{"compound": "quadruple perovskite PrCu3Fe4O12", "method": "r²SCAN+U", "energy separation to the next valence band of the same spin [eV]": 0.00}